First-principles data

crystal & symmetry & case & method & remark & result \\
\hline
Zr4BN & C2/m & - & DFT-r2SCAN & - & shear modulus 74 GPa; Young's modulus 189 GPa \\
Sr3Rh4Sb4 & I-43m & - & DFT-r2SCAN & - & states at Fermi level with spin-orbit coupling 0.50 per eV per atom \\
Fr2LiTaTe4 & Fddd & - & r2SCAN+rVV10 & - & field gradient Vzz (Ta) -3.57 ×10²¹ V/m²; field gradient's asymmetry (Ta) 0.37; quadrupole coupling size (Ta) 274 MHz; highest NQR line (Ta) 57.8 MHz; field gradient Vzz (Te) 1.59 ×10²¹ V/m²; field gradient's asymmetry (Te) 0.34 \\
BaZn2AlSi & Imm2 & - & DFT-r2SCAN & - & interband ε2 (3 eV) 19; interband ε2 (5 eV) 6.7 \\
FePt5Cu2 & I4/mmm & - & DFT-r2SCAN & - & states at Fermi level with spin-orbit coupling 0.56 per eV per atom; cohesive energy with spin-orbit coupling 4.98 eV/atom \\
BaNiIn & P21/m & - & r2SCAN+rVV10 & - & mean Bader basin volume (Ba) 34.6 Å³; mean Bader basin volume (Ni) 16.8 Å³; mean Bader basin volume (In) 33.3 Å³ \\
ScWN3 & R3c & - & r2SCAN + SOC & - & undoped carriers of each sign (900 K) 2e+16 per cm³ \\
Sr4RhBr3 & P2/c & - & r2SCAN+rVV10 & - & mean Bader charge (Sr) 1.34 e; mean Bader charge (Rh) -2.55 e; mean Bader charge (Br) -0.93 e \\
La2TiRh4P3 & P-4m2 & - & DFT-r2SCAN & metallic, and in good metals electrons carry most of the heat & bulk over shear modulus 2.67; longitudinal sound speed 5.43 km/s; transverse sound speed 2.71 km/s; mean sound speed 3.05 km/s; Debye temperature 351 K; minimum lattice thermal conductivity 0.90 W/(m K) \\
a-Al0.47Si0.29Ta0.19Ti0.05Ox & - & - & a learned potential & - & density 3.649 g/cm³; number density 71.934 atoms/nm³; mean coordination of the cations 4.462 \\
RbIrS2 & P-3m1 & - & DFT-PBEsol & - & formation energy -0.73 eV/atom \\
Cu2ZnSnTeSe3 & P1 & - & DFT-r2SCAN & - & bulk modulus 60 GPa \\
TiCu2Ga & F-43m & - & SOGGA11 & - & lowest optical phonon at the zone centre (negative if imaginary) 157.4 cm⁻¹ \\
Tb4N2Se3 & C2/m & at T = 300 K & DFT-r2SCAN & - & frequency below which heat is carried in 100 nm grains (50%) 65 cm-1; frequency below which heat is carried in 100 nm grains (90%) 187 cm-1 \\
LaAuIn4 & Cmcm & - & DFT-r2SCAN & - & electrons per atom (filled shells, La 5d) 2.2; band centre from the Fermi level (filled shells, La 5d) -2.37 eV; electrons per atom (filled shells, La 4f) 0.2; band centre from the Fermi level (filled shells, La 4f) -1.22 eV; electrons per atom (filled shells, Au 5d) 9.5; band centre from the Fermi level (filled shells, Au 5d) -5.50 eV \\
Ba1.786Sr0.214In2O5 & Ima2 & random alloy & DFT-r2SCAN & - & mixing energy 1.0 meV/atom; interaction parameter 0.048 eV per shared site; density 6.27 g/cm³; volume above Vegard's law 0.0 % \\